{"formula": "(H3O)C2O2Cl3·5H2O", "sg": "P-1", "xc": "r2SCAN+rVV10", "hole mass (along [110]) [m_e]": 15, "hole mass (at 2° from [1−10]) [m_e]": 26}
{"formula": "Gd₂LiS₃", "sg": "No. 15", "xc": "r2SCAN+rVV10", "density [g/cm³]": 5.53, "energy above competing phases [meV/atom]": 15, "cohesive energy [eV/atom]": 5.40, "states at Fermi level [per eV per atom]": 0.28}
{"formula": "NiMnP", "sg": "No. 189", "xc": "DFT-r2SCAN", "quadrupole coupling size (Ni) [MHz]": 5.13, "highest NQR line (Ni) [MHz]": 2.57}
{"formula": "AcCe₃La₂N₆", "sg": "No. 12", "xc": "DFT-r2SCAN", "volume [Å³/atom]": 17.7}
{"formula": "TiZrO₄", "sg": "No. 13", "case": "vacancy on the O sublattice, site 4g at 0.24 0.08 0.59, in the growth that favours it most", "xc": "r2SCAN with HSE06 band edges", "remark": "further charges may be stable", "formation energy with Fermi level at valence band top (charge +2) [eV]": -5.65, "formation energy with Fermi level at valence band top (charge +1) [eV]": -1.97, "formation energy with Fermi level at valence band top (charge 0) [eV]": 2.03}
{"formula": "RuLi₂F₆", "sg": "No. 136", "xc": "DFT-r2SCAN", "electrons per atom (filled shells, Ru 4d)": 5.6, "band centre from the valence band top (filled shells, Ru 4d) [eV]": -3.92, "electrons per atom (filled shells, F 2p)": 5.6, "band centre from the valence band top (filled shells, F 2p) [eV]": -4.75}
{"formula": "Ga₂Ir₃La₅", "sg": "No. 199", "xc": "DFT-r2SCAN", "mean Bader charge (La) [e]": 1.25, "mean Bader charge (Ir) [e]": -1.90, "mean Bader charge (Ga) [e]": -0.29}
{"formula": "Li₃Zn", "sg": "No. 221", "case": "on the lattice of ZnAg3", "xc": "rMS-RPBEl", "density of states within about 0.2 eV of the Fermi level [states/eV per atom]": 0.393, "mean Fermi velocity [10⁵ m/s]": 7.967}
{"formula": "NaGaAs", "sg": "C2/m", "xc": "DFT-r2SCAN", "lowest optical phonon at the zone centre (negative if imaginary) [cm⁻¹]": 84.68}
{"formula": "PtRbCs₂O₂", "sg": "No. 58", "xc": "r2SCAN+rVV10", "energy of formation [eV/atom]": -1.07}
{"formula": "CoFeAcB₂", "sg": "No. 119", "xc": "DFT-r2SCAN", "states at Fermi level with spin-orbit coupling [per eV per atom]": 0.37}
{"formula": "TiN (001)/MoSi-terminated Mo₃Si (001)", "xc": "r2SCAN+rVV10", "work of separation [J/m²]": 2.29, "work of adhesion (at most twice the metal's surface energy) [J/m²]": 2.29, "contact angle [degrees]": 73, "spacing [Å]": 2.05}
{"formula": "Sc₃Y", "sg": "No. 44", "xc": "DFT-r2SCAN", "states at the Fermi level per eV per atom of its element (Y 4d)": 0.74, "states at the Fermi level per eV per atom of its element (Sc 3d)": 0.76}
{"formula": "C₆H₅Ag₂ClO₅S", "sg": "No. 14", "xc": "r2SCAN+rVV10", "electrons per atom (filled shells, O 2p)": 4.9, "band centre from the valence band top (filled shells, O 2p) [eV]": -4.52, "electrons per atom (filled shells, S 3p)": 1.3, "band centre from the valence band top (filled shells, S 3p) [eV]": -7.41, "electrons per atom (filled shells, Cl 3p)": 5.0, "band centre from the valence band top (filled shells, Cl 3p) [eV]": -4.17}
{"formula": "PdSe₂F", "sg": "No. 20", "case": "+1% uniaxial strain along [100]", "xc": "MACE-MPA-0 (machine-learned potential)", "volume [Å³/atom]": 20.1}
{"formula": "Al₂Rh₂NiMnTi₂", "sg": "No. 115", "xc": "DFT-r2SCAN", "quadrupole coupling size (Mn) [MHz]": 8.66, "highest NQR line (Mn) [MHz]": 2.60, "field gradient Vzz (Ni) [×10²¹ V/m²]": -0.53, "field gradient's asymmetry (Ni)": 0.00, "quadrupole coupling size (Ni) [MHz]": 2.07, "highest NQR line (Ni) [MHz]": 1.04}
{"formula": "Zr2N2Se", "sg": "P63/mmc", "case": "Se vacancy", "xc": "r2SCAN with HSE06 band edges", "remark": "further charges may be stable", "unpaired electrons (charge +2)": 0.00, "unpaired electrons (charge +1)": 1}
{"formula": "Cu₅LiCs₂Se₆", "sg": "No. 31", "xc": "DFT-r2SCAN", "least plasma energy over polarisations [eV]": 1.72, "ratio of the second-greatest to the greatest of the three principal plasma energies": 0.79, "share of sunlight that a flat surface absorbs [%]": 64, "transmittance of daylight through a film 200 nm thick [%]": 12, "plasmonic quality −ε1/ε2 at 555 nm": 0.00, "reflectance at 555 nm [%]": 6}
{"formula": "Cr₂MnZnO₆", "sg": "No. 146", "xc": "r2SCAN+U", "energy above hull [meV/atom]": 48, "density [g/cm³]": 5.45}
{"formula": "GaInZnAsPS", "sg": "No. 8", "case": "donors: 5, acceptors: 5, bias: 0.3", "xc": "Kwant, on bands from HSE06 with spin-orbit coupling", "tunnelling current at a reverse bias of 0.3 V [log₁₀ of A/cm²]": 4, "tunnelling resistance at zero bias [log₁₀ of Ω cm²]": -3.6, "peak forward tunnelling current [log₁₀ of A/cm²]": 1.9}
{"formula": "YB₁₂ (110) with a Mo (110) overlayer", "xc": "r2SCAN+rVV10", "work of separation [J/m²]": 5.55, "shortest distance across [Å]": 2.14, "contact potential [eV]": -0.16}
{"formula": "NbTiMo4", "sg": "Cmmm", "xc": "HISS", "volume [Å³/atom]": 15.7}
{"formula": "NpTlLiCl₆", "sg": "No. 163", "xc": "r2SCAN+rVV10", "remark": "without LO-TO splitting", "top optical phonon [cm-1]": 325}
{"formula": "V4GaAsN2", "sg": "P-6m2", "xc": "DFT-r2SCAN", "mean Bader charge (V) [e]": 1.29, "mean Bader charge (Ga) [e]": -0.70, "mean Bader charge (As) [e]": -0.95, "mean Bader charge (N) [e]": -1.75}
{"formula": "cubic perovskite MnKF₃", "sg": "No. 221", "xc": "r2SCAN+D4", "spin moment of Mn [μB]": 4.19, "experiment": "ordered moment = 5.1 μB (perovskite, for Mn, neutron diffraction)"}
{"formula": "NiAu3", "sg": "P4/mmm", "xc": "DFT-HSE06", "remark": "doubtful: it includes the strain energy of another functional's geometry", "energy of formation [eV/atom]": 0.09}
{"formula": "UTeBr", "sg": "No. 59", "xc": "DFT-HSE06", "theoretical band gap [eV]": 1.66}
{"formula": "MgAg₆Br₈", "sg": "No. 225", "xc": "r2SCAN+rVV10", "energy above hull [meV/atom]": 11, "cohesive energy [eV/atom]": 2.86, "density [g/cm³]": 5.84}
{"formula": "As2GeO5", "sg": "Cmc21", "xc": "SG4", "hole mass (harmonic mean over directions) [m_e]": 1.918}
{"formula": "InGeBr₃", "sg": "No. 2", "xc": "DFT-PBEsol", "lattice constant a [Å]": 7.141, "lattice constant b [Å]": 7.141, "lattice constant c [Å]": 8.467}
{"formula": "NpAg₂Rb₂Se₄", "sg": "No. 12", "xc": "r2SCAN+rVV10 shifted to the HSE06 gap", "theoretical onset above band gap [eV]": 0.30, "onset of direct absorption at 10 per μm [eV]": 2.31, "direct absorption at 589 nm [per μm]": 4.6, "efficiency of an ideal solar cell 0.5 μm thick by direct absorption [%]": 23.8}
{"formula": "Al₆Ga₅Zn", "sg": "No. 12", "xc": "DFT-r2SCAN", "energy of formation [eV/atom]": 0.08}